Simulation summary

compound, symmetry, method, result
barium indium phosphide (BaInP), Pnma, DFT (PBEsol), conventional cell volume 349.8 Å³; number of atoms in the cell 12
diamond-cubic germanium, -, DFT (PBEsol), conventional cell volume (8 atoms) 182.9 Å³
intermetallic TaNi2Cu, I4/mmm, r2SCAN meta-GGA, conventional cell volume 98.80 Å³; number of atoms in the cell 8; volume per atom 12.35 Å³
Bi4As3Se, Pm, r2SCAN meta-GGA, conventional cell volume (Z = 1) 227.9 Å³; volume per atom 28.49 Å³
LaBa2SbO6, R-3, DFT (PBE), conventional cell volume (hexagonal axes) 495.4 Å³; number of formula units Z 3; volume per atom 16.51 Å³
Ti9O2N4, P-3c1, r2SCAN meta-GGA, conventional cell volume 333.6 Å³; number of formula units Z 2; volume per atom 11.12 Å³
ordered ZnS0.4Se0.4Te0.2, R3m, PET-OMat-S+D3(BJ) (machine-learned potential), conventional cell volume (hexagonal axes) 671.9 Å³; number of atoms in the cell 30; volume per atom 22.39 Å³
fluorite-type chromium dioxide, -, GAM, conventional cell volume (Z = 4) 110.1 Å³
thorium germanide (Th3Ge2), P4/mbm, DFT (PBE), conventional cell volume (10 atoms) 266.0 Å³; volume per atom 26.60 Å³
Tl2PdAs2Se5, C2/c, r²SCAN+rVV10, conventional cell volume 1107 Å³; number of formula units Z 4
CaAlCrO4, P-1, r2SCAN meta-GGA, conventional cell volume 302.4 Å³; number of atoms in the cell 28
lead zirconium titanium oxide (Pb3ZrTi2O9), P4mm, DFT (PBE), conventional cell volume 216.7 Å³; number of formula units Z 1; volume per atom 14.45 Å³